First-principles data

trigonal Ti3C (P-3m1) by DFT (PBE) → magnetic moment per formula unit 0.00 μB
VNbFe4 (F-43m) by DFT (PBEsol) (remark: doubtful: two programs disagree under PBEsol) → magnetic moment per formula unit 2.47 μB
Cs12Ag6F19 (P1) by DFT (r2SCAN) (remark: the magnetic order is undecided) → magnetic moment per formula unit 1.00 μB
rhombohedral NaHF2 (R-3m) by DFT (PBE) → magnetic moment per formula unit 0.00 μB
cubic Ba2CaAsO6 (Fm-3m) by DFT (r2SCAN) → magnetic moment per formula unit 1.0 μB
trigonal BaIn2Ge2 (P-3m1) by DFT (r2SCAN) → magnetic moment per formula unit 0.00 μB
cubic HfZrPtCo (F-43m) by DFT (r2SCAN) (remark: another spin order may be lower) → magnetic moment per formula unit 1.20 μB
Ca3Ga3Al (Imm2) by DFT (r2SCAN) → magnetic moment per formula unit 0.00 μB
FeInHf2O6 (P-1) by r2SCAN+U → magnetic moment per formula unit 0.00 μB
monoclinic BaPd3Sb2 (C2/m) by r2SCAN+rVV10 → magnetic moment per formula unit 0.00 μB
Sr2AgPH2 (P63/mmc) by r2SCAN+rVV10 → magnetic moment per formula unit 0.00 μB
cubic HfPdGe (F-43m) by DFT (r2SCAN) → magnetic moment per formula unit 0.00 μB
Rb3Al4SbBr12 (I23) by r2SCAN+rVV10 → magnetic moment per formula unit 0.00 μB
tetragonal Ca2LaAg (P4mm) by DFT (r2SCAN) → magnetic moment per formula unit 0.7 μB
GeIr2O7 (C2221) by r2SCAN+rVV10 → magnetic moment per formula unit 0.00 μB
trigonal Ga4Al2SbAs5 (P3m1) by r2SCAN+rVV10 → magnetic moment per formula unit 0.00 μB
trigonal InSiSe3 (P-31m) by optB86b-vdW → magnetic moment per formula unit 0.00 μB
monoclinic Re2RuZn2P3 (P2/m) by r2SCAN+rVV10 → magnetic moment per formula unit 0.00 μB
C15 EuRh2 by DFT (PBEsol) → magnetic moment per formula unit 6.32 μB
tetragonal CrO (P4_2/mmc) by hybrid DFT (HSE06) (remark: not the ground state) → magnetic moment per formula unit 4.00 μB
orthorhombic Hf4Mn3Ir (Pmmm) by DFT (PBEsol) → magnetic moment per formula unit 1.14 μB
Cr5SnS8 (Cm) by DFT (r2SCAN) → magnetic moment per formula unit 0.00 μB
trigonal CoNi3Pt2 (P3m1) by hybrid DFT (HSE06) (remark: another spin order may be lower) → magnetic moment per formula unit 5.23 μB
orthorhombic BaPdGe2 (Cmcm) by r2SCAN+rVV10 → magnetic moment per formula unit 0.00 μB
hexagonal ScZr6In (P-6m2) by DFT (r2SCAN) → magnetic moment per formula unit 0.00 μB
orthorhombic SrCu3O3 (Cmmm) by DFT (r2SCAN) → magnetic moment per formula unit 0.00 μB
wurtzite CdSe by DFT (r2SCAN) → magnetic moment per formula unit 0.00 μB
MnFe3Te4 (P-43m) by WC (remark: not the ground state) → magnetic moment per formula unit 7.62 μB
Li2VSe2 (I222) by DFT (r2SCAN) (remark: another spin order may be lower) → magnetic moment per formula unit 3.01 μB
rhombohedral IrPt3Ni3 (R-3) by DFT (r2SCAN) (remark: another spin order may be lower) → magnetic moment per formula unit 4.27 μB
Ni2CuSn (Fm-3m) by DFT (PBE) → magnetic moment per formula unit 0.00 μB
tetragonal PdNi4 (I4/m) by hybrid DFT (HSE06) → magnetic moment per formula unit 3.70 μB